r²SCAN predicts that AgTeO4 (Pca21) has a modulus of rigidity (G) of 54.6 GPa, an elastic modulus of 140 GPa, a Poisson's coefficient ν of 0.28, a D_calc of 6.80 g cm⁻³, a bulk modulus under hydrostatic loading of 104 GPa and an elastic anisotropy index Aᵁ of 2.0.

GGA-PBEsol gives neutral iron on the cobalt site (Fe_Co) (next to 12 Co) in FeCo7 (Fm-3m) (32-atom cell, Fe-rich growth conditions) a defect formation energy of 0.0 eV.

r2SCAN+rVV10 predicts that stannite Cu2ZnGeTe4 has a resistivity × MFP, worst axis of 594 ×10⁻¹⁶ Ω m².

r2SCAN with HSE06 band edges gives the calcium vacancy (V_Ca) in CaSiO3-walstromite (on the 2i (0.41, 0.77, 0.35) site) a 0–0 transition energy for electron capture starting from charge state -1 of 4.20 eV, a dFC (electron capture, initial charge state -1) of 1.36 eV, an avg. phonon energy (e⁻ capture at q = -1) of 82 meV, a Huang–Rhys factor (lower bound) for electron capture in the -1 charge state of 16.7, a classical energy barrier to non-radiative electron capture by the defect in charge state -1 of 1.48 eV and a luminescence peak if a centre of charge -1 captures an electron radiatively of 2.84 eV.

r2SCAN with HSE06 band edges predicts that a native germanium interstitial (Ge_i) in clinopyroxene MgGeO3 (defect formation energy minimized over growth conditions) (remark: further charges may be stable) has a formation energy for EF in the middle of the band gap of 4.29 eV.

r2SCAN+rVV10 predicts that R-3m PtCoO2(01-12) on Fd-3m Fe3O4(100) has a W_sep of 2.29 J m⁻², a shortest nearest-neighbour distance across the interface of 2.00 Å and a ΔΦ (film relative to the substrate) of 1.33 eV.

r2SCAN + SOC gives C5H2N2O6U (C2/c) a r2SCAN+SOC band gap of 2.11 eV.

r²SCAN gives Au3InSn2 (I4/mmm) an atomic volume of 23 Å3/atom.

r2SCAN+rVV10 predicts that CdBeTe2 (Pmn21) has a ΔHf of -0.5 eV atom⁻¹.

r²SCAN predicts that La2NiZrS5 (Cmc21) has a modulus of rigidity (G) of 42.2 GPa, an elastic modulus of 109 GPa, a Poisson's coefficient ν of 0.29, a D_calc of 5.21 g cm⁻³, a bulk modulus under hydrostatic loading of 86.3 GPa and an elastic anisotropy index Aᵁ of 0.35.

r2SCAN with HSE06 band edges gives O vacancy in Ca2LaNbO6 (R3) (site 9b at 0.07 0.67 0.28) (remark: further charges may be stable) a luminescence band width at 300 K for capture of a hole by the defect with charge +1 of 0.66 eV.

r²SCAN gives Sr3Ni4Cu2P6 (Immm) a resistivity × MFP, worst axis of 25.9 ×10⁻¹⁶ Ω m².

r²SCAN predicts that HfTi4Bi4(110) (I4/m) has a ΔE_ads of undissociated NH3 at the r²SCAN level of -1.13 eV.

r²SCAN predicts that NbMnNi2 (P4/mmm) has a Fermi-level DOS projected onto Nb 4d orbitals (per eV per Nb atom) of 0.42, a Fermi-level DOS projected onto Mn 3d orbitals (per eV per Mn atom) of 0.37 and a Fermi-level DOS projected onto Ni 3d orbitals (per eV per Ni atom) of 0.35.

r2SCAN shifted to the HSE06 gap gives Au2Al2Se3S (C2) a principal index of refraction at λ = 589 nm with vibration direction 16° from c of 2.73, an index of refraction at 589 nm along a principal axis tilted 47° from a of 2.77 and a RI at 589 nm (along b) of 2.81.

r²SCAN predicts that La2Pd5Sn (I4mm) has a small-sphere absorption in water over the 400–700 nm range of 17 μm²/μm³ and a small-sphere absorption in water over the 700–1350 nm range of 4.5 μm²/μm³.